Cd2SnSiP4 (I-4) by PET-OMat-S (machine-learned potential) => ΔEf -0.16 eV atom⁻¹
hexagonal FeGe (P6/mmm), +3% biaxial strain in the (10-10) plane by DFT-HSE06 => lowest zone-center optical phonon frequency (negative if imaginary) 88.89 cm-1
La4AsS3 (I4/mmm), (101) surface, ending in LaS over LaS and LaAs by r²SCAN+rVV10 => workfunction 1.95 eV
CaLaZnSn (F-43m) by DFT-r2SCAN => density of states at the Fermi level with spin-orbit coupling 0.75 per eV per atom
CaVF6 (P-1) by r²SCAN+U shifted to the HSE06 gap => optical absorption edge at 1 μm⁻¹ (direct transitions only) 3.39 eV, calculated absorption onset energy minus bandgap 0.06 eV, optical absorption edge at 10 μm⁻¹ (direct transitions only) 6.42 eV, direct-transition absorption coefficient α(589 nm) 0.00 per μm, ideal solar cell efficiency for a 0.5 μm thick absorber with direct absorption only 0.7 %
Ga6AlAsSb6 (Imm2) by r²SCAN+D3(BJ)-ATM => ΔEf -0.25 eV atom⁻¹
NaHSO4·H2O (Cc) by DFT-r2SCAN => elastic constant C44 15.3 GPa, elastic constant C55 15.1 GPa, elastic constant C66 13.1 GPa, elastic constant C15 8.0 GPa, elastic constant C25 -5.0 GPa, elastic constant C35 -6.4 GPa
PbBeSiO4 (Cm) by DFT-HSE06 => calculated band gap Eg 5.29 eV